DFT results

formula & symmetry & theory & result \\
\hline
Gd$_{5}$AsSb$_{4}$ & I4/mmm & MACE-MPA-0 (machine-learned potential) & unit cell volume 596.3 Å³; number of formula units Z 2; volume per atom 29.81 Å³ \\
Nb$_{3}$Cr$_{5}$ & Im-3m & PET-OMat-S (machine-learned potential) & unit cell volume 226.6 Å³; number of atoms in the cell 16; volume per atom 14.16 Å³ \\
Na$_{2}$PdC$_{2}$ & P-3m1 & HSE06 & unit cell volume (5 atoms) 91.35 Å³ \\
Li$_{2}$SrMgCl$_{6}$ & R3 & r2SCAN & unit cell volume (hexagonal axes) 682.5 Å³; number of formula units Z 3 \\
MgZn3Se2Te2 & P3m1 & r2SCAN & unit cell volume 213.5 Å³; number of formula units Z 1 \\
LiSr$_{10}$Au$_{3}$O$_{15}$ & Cm & r2SCAN+rVV10 & unit cell volume (58 atoms) 899.6 Å³; volume per atom 15.51 Å³ \\
Ba3ScRhBi4 & I212121 & r2SCAN & unit cell volume 1321 Å³; number of atoms in the cell 36; volume per atom 36.69 Å³ \\
Ca$_{2}$NbON$_{2}$ & P-3m1 & r2SCAN+rVV10 & unit cell volume 74.70 Å³; number of atoms in the cell 6 \\